Within r²SCAN+rVV10, FeNi (space group Pm-3m) is found to have a unit cell volume (Z = 1) of 22.67 Å³ and a volume per atom of 11.33 Å³.